According to DFT-PBE, Zr₂ZnNaF₁₁ in C2/m, #12 has a cell volume V (30 atoms) of 443.7 Å³ and a volume per atom of 14.79 Å³.

According to PET-OMAD-S (machine-learned potential), marcasite-type ruthenium diphosphide in Pnnm, #58 has a cell volume (Z = 2) of 85.71 Å³.

At the rev-vdW-DF2 level, InSbTe₃ in Cmm2, #35 shows a conventional cell volume of 648.8 Å³ and a number of atoms in the cell of 20.

According to SevenNet-0 (machine-learned potential), MgTi3Cu4 in R-3m has a cell volume (hexagonal axes, Z = 3) of 356.0 Å³ and a volume per atom of 14.83 Å³.

At the r²SCAN+rVV10 level, GaPSe₄ in P4̄2c, #112 shows a unit cell volume of 330.5 Å³, a number of formula units Z of 2 and a volume per atom of 27.54 Å³.

According to PET-OMat-S (machine-learned potential), Co₂MnFe₆ in R3̄, #148 has a volume of the conventional unit cell (hexagonal axes, 27 atoms) of 309.4 Å³ and a volume per atom of 11.46 Å³.

At the r²SCAN+SOC level, SnHfSrBaO₆ in Pmmm, #47 shows a unit cell volume of 139.9 Å³ and a number of formula units Z of 1.

According to DFT (r2SCAN), Ag2MgSiTe4 in I-4 has a cell volume V of 500.0 Å³ and a number of formula units Z of 2.